Compound & Space group & Theory & Result \\
\hline
zinc-blende gallium(III) phosphide & - & DFT (LDA) & cell volume (Z = 4) 157.2 Å³; volume per atom 19.65 Å³ \\
TiW & Fd-3m & DFT-PBEsol & cell volume 251.0 Å³; number of formula units Z 8; volume per atom 15.68 Å³ \\
MgZnNBr & Cmcm & DFT-r2SCAN & cell volume (Z = 4) 289.3 Å³; volume per atom 18.08 Å³ \\
tribarium tungstate & Fm-3m & DFT (LDA) & cell volume 670.4 Å³; number of formula units Z 4 \\
CsPa2S5 & Immm & r²SCAN+rVV10 & cell volume 415.0 Å³; number of formula units Z 2 \\
MgPbSe2 & R-3m & DFT-PBE & cell volume (hexagonal axes) 310.6 Å³; number of formula units Z 3; volume per atom 25.88 Å³ \\
K2SnAs2 & Ibam & PET-MAD-S 1.6 (machine-learned potential) & cell volume 682.0 Å³; number of atoms in the cell 20; volume per atom 34.10 Å³ \\
CoCu & Pm-3m & DFT-r2SCAN & cell volume (2 atoms) 22.32 Å³ \\